Simulation summary

Within PET-OMAD-S (machine-learned potential), ordered Sr₀.₅Ca₀.₅CuGa (space group P3̄m1) is found to have a volume of the unit cell of 128.3 Å³, a number of atoms in the cell of 6 and a volume per atom of 21.38 Å³.
Within r²SCAN+rVV10, KSr₂ScCl₈ (space group P2/m) is found to have a cell volume of 358.8 Å³ and a number of atoms in the cell of 12.
VMo₂TaSe₈ (space group P3m1) was studied in r²SCAN+rVV10, where its volume of the unit cell equals 253.8 Å³, its number of atoms in the cell equals 12 and its volume per atom equals 21.15 Å³.
Within r²SCAN+SOC, HfZr₂CN₂ (space group Immm) is found to have a unit cell volume (12 atoms) of 146.8 Å³.
Within r²SCAN+U, LiMnCl3 (space group R-3) is found to have a unit cell volume (hexagonal axes) of 621.6 Å³ and a number of formula units Z of 6.
Al₇P₃Sb₂As₂ (space group P1) was studied in GGA-PBE, where its unit cell volume equals 335.3 Å³ and its number of formula units Z equals 1.
Within r²SCANh, PbZn₃₁O₁₆Se₁₆ (space group C2) is found to have a volume of the conventional unit cell (128 atoms) of 2129 Å³.
Y₄N₂Br₅Cl (space group Cm) was studied in r²SCAN, where its unit cell volume equals 617.9 Å³ and its number of formula units Z equals 2.